ordered In0.5Al0.5Sb (#160), calculated at 300 K
functional: r2SCAN+rVV10
cubic forces at classical thermal displacements percent of harmonic: 18
four phonon percent of heat carrying phonons scattering: 18
tunnelling percent of conductivity: 0.00